1. Ge2SiS4 in P21/c: r2SCAN+rVV10 and r2SCAN hole Frohlich coupling 2.72, hole polaron binding 78 meV, hole polaron mass 4.3 m_e, mean longitudinal polar phonon 27 meV
2. PtS in P4₂/m, #84, point defect N_S: r2SCAN with HSE06 band edges transition level above valence band (0/-1) 0.06 eV, transition level below conduction band (0/-1) 1.20 eV